Calculated properties

According to DFT-r2SCAN, the Y-Ag-Au compound Y$_2$AgAu$_3$ (No. 164) has a states at the Fermi level of 0.54 per eV per atom.

According to DFT-r2SCAN, the Gd-U-Ru compound GdURu$_2$ (No. 123) has a states at the Fermi level of 0.62 per eV per atom.

According to DFT-r2SCAN, the Rh-Cu-Ga compound Rh$_3$CuGa$_2$ (No. 164) has a states at the Fermi level of 0.44 per eV per atom.

According to DFT-r2SCAN, the Sr-Y compound SrY$_5$ (No. 8) has a states at the Fermi level of 0.99 per eV per atom.

At the DFT-r2SCAN level, the cesium gold arsenide Cs$_4$Au$_3$As (No. 25) shows a states at the Fermi level of 0.11 per eV per atom.

According to DFT-r2SCAN, Sc5ZrAu6 (Immm) has a states at the Fermi level of 0.67 per eV per atom.

According to DFT-r2SCAN, TiNi2Rh (P4/mmm) has a states at the Fermi level of 0.46 per eV per atom.

At the DFT-r2SCAN level, V5Ga3 (I4/mcm) shows a states at the Fermi level of 0.22 per eV per atom.